DFT results

r²SCAN+rVV10 predicts that amorphous Zr40La38Ba15Ge7 oxide (remark: a learned potential made the glass) has a harmonic phonon specific heat at 100 K of 0.180 J g⁻¹ K⁻¹, a harmonic phonon specific heat at 150 K of 0.257 J g⁻¹ K⁻¹, a harmonic phonon specific heat at 200 K of 0.313 J g⁻¹ K⁻¹, a harmonic phonon specific heat at 250 K of 0.352 J g⁻¹ K⁻¹, a harmonic phonon specific heat at 300 K of 0.379 J g⁻¹ K⁻¹ and a harmonic phonon specific heat at 400 K of 0.413 J g⁻¹ K⁻¹.